DFT results

Formula, Space group, Functional, Remark, Result
mercury thioindate (HgIn₂S₄), "Fd3̄m, No. 227", r2SCAN+rVV10, -, total magnetic moment 0.00 μB/formula unit
LiRuBi₂O₆, "R3, No. 146", DFT (r2SCAN), not the ground state, magnetic moment per formula unit 3.00 μB
PdAu, I41/amd, r2SCAN+rVV10, -, magnetic moment 0.00 μB/formula unit
BiRhSe, "P2₁3, No. 198", r2SCAN+rVV10, -, net magnetic moment 0.00 μB/formula unit
ytterbium hexaboride (YbB₆), "Pm3̄m, No. 221", optB86b-vdW, -, net magnetic moment per f.u. 0.00 μ_B
V₄Ir₅Zn, "P4/mmm, No. 123", DFT (r2SCAN), -, magnetic moment 0.00 μB/formula unit
VCo, "Cmmm, No. 65", WC, -, net moment 0.24 μB/formula unit
Cu₃Se₈, "R3̄, No. 148", DFT (r2SCAN), -, magnetic moment 0.00 μB per formula unit
Sc₂HfSiO₄(AsO₄)₂, "Imma, No. 74", DFT (r2SCAN), -, net moment per formula unit 0.00 μB
Os₂HfSi, "Fm3̄m, No. 225", DFT (r2SCAN), -, magnetic moment 0.00 μB per formula unit
Cu₂Mn₃Te₄, "P4̄2m, No. 111", r2SCAN+rVV10, -, total magnetic moment 5.00 μB/formula unit
MgCdSb₂, "P4₂/mmc, No. 131", r2SCAN+rVV10, -, magnetic moment 0.00 μB per formula unit
NiRhPtGa, "I4̄m2, No. 119", DFT (r2SCAN), -, total magnetic moment 1.5 μB per formula unit
ThW₂Al₂₀, "Fd3̄m, No. 227", DFT (r2SCAN), -, total spin moment 0.00 μB per formula unit
Sr2La3In2TaO12, P-1, DFT (r2SCAN), -, magnetic moment 0.00 μB per formula unit
PdP2, C2/c, DFT (r2SCAN), -, magnetic moment per formula unit 0.00 μB